Simulation summary

When Ag1 Br6 Cs1 V1 in C2 is calculated with r²SCAN+U+rVV10 shifted to the HSE06 gap, the calculated blueshift of the absorption onset from the bandgap is 0.14 eV, the E_onset (direct absorption, α = 10/μm) is 1.72 eV and the photovoltaic efficiency limit of a 0.5 μm film from direct optical transitions is 26.9 %.
We ran HSE06+SOC on Ca1 Mg1 P2 Sr1 in Cmc21 and found that its intrinsic electrical conductivity divided by the relaxation time at 900 K is 8.9e-05 ×10¹⁸ per Ω m s.
We ran r²SCAN+rVV10 on 1T-CrTe2 in P-3m1 and found that its abs. cross section per particle volume (small sphere in water, 400–700 nm) is 16 μm²/μm³ and its abs. cross section per particle volume (small sphere in water, 700–1350 nm) is 12 μm²/μm³.
When ZrRu (100)/TaP (001) is calculated with r²SCAN+rVV10, the minimum atom–atom distance between film and substrate is 2.61 angstrom and the Φ(ZrRu) − Φ(TaP) is -0.555 eV.